Crystal; Space group; Theory; Remark; EFM − E_AFM for the lowest antiparallel configuration (RPA) [meV per magnetic atom]
HfV₂O₆ (hafnium vanadium oxide); Pbcn; derived from the RPA on the spins' coupling (on r2SCAN+U's orbitals); too small to rank the orders; -0.4
defect chalcopyrite manganese thiogallate; -; derived from the RPA on the spins' coupling (on r2SCAN+U's orbitals); too small to rank the orders; 1.8